Simulation summary

HSE06 run on SnRhTe(100) surface (space group P21/c), 11.8 Å film finished: valence band maximum below the vacuum level = 5.1 eV
r²SCAN+rVV10 run on BeSrI4(100) surface (space group I41/amd) finished: valence band maximum below the vacuum level = 6.5 eV
HSE06 run on MnCaF5(10-2) surface (space group C2/c), terminated by F over CaMnF3, from the bulk band edges finished: valence band maximum below the vacuum level = 7.8 eV
HSE06 run on La2W3O12 (space group C2/c), (11-1) surface, ending in half a plane of O over O, O, WO, half a plane of O and La, from the bulk band edges finished: valence band maximum below the vacuum level = 9.6 eV
r²SCAN+rVV10 run on K2CdSbS4H(011) surface (space group P-1), terminated by SH over K, from the bulk band edges finished: valence band maximum below the vacuum level = 5.1 eV
r2SCAN run on In3SnGeSbAs2 (space group R3m), (11-20) surface finished: valence band maximum below the vacuum level = 4.8 eV
r2SCAN run on PtCa2O4(110) surface (space group Pbam), terminated by Ca over O, from the bulk band edges finished: valence band maximum below the vacuum level = 3.1 eV
HSE06 run on Pb6S2SeTe3 (space group C2/m), (010) surface, 13.2 Å film finished: valence band maximum below the vacuum level = 5.0 eV
r²SCAN+rVV10 run on Ga2SeS (space group P-3m1), (0001) surface finished: valence band maximum below the vacuum level = 6.0 eV
r²SCAN+rVV10 run on In2CuAgSe4(101) surface (space group I-4), terminated by Se over In, Se and In, from the bulk band edges finished: valence band maximum below the vacuum level = 5.3 eV
r²SCAN+rVV10 run on MnF5(021) surface (space group P21), terminated by F over F, from the bulk band edges (remark: The electron affinity lies outside the usual range, so it may be wrong) finished: valence band maximum below the vacuum level = 9.5 eV
HSE06 run on CdBaOS, (11-20) thin film, about 8 Å thick (on the ordered crystal's own axes), with Pb for the outermost Ba finished: valence band maximum below the vacuum level = 6.1 eV
r2SCAN run on NbBaO3(10-11) surface (space group P63/mmc), terminated by BaO3 over BaO, from the bulk band edges finished: valence band maximum below the vacuum level = 2.4 eV
r2SCAN run on BiYO4(010) surface (space group P2/c), terminated by 2 O over Y, from the bulk band edges finished: valence band maximum below the vacuum level = 7.9 eV
HSE06 run on SnZrS3(001) surface (space group Pnma), terminated by S over Sn, from the bulk band edges finished: valence band maximum below the vacuum level = 5.9 eV
r2SCAN run on pseudocubic Si3P4(100) surface (space group P-43m), terminated by Si over 2 P, from the bulk band edges finished: valence band maximum below the vacuum level = 5.1 eV